First-principles data

1. La<sub>3</sub>U<sub>2</sub>O<sub>10</sub> in Cm: r²SCAN+U relative mass loss Δm/m<sub>0</sub> for the first O<sub>2</sub> release step 0.8 %
2. Ni3(PO4)2 in P21/c: r²SCAN+U relative mass loss Δm/m<sub>0</sub> for the first O<sub>2</sub> release step 4.4 %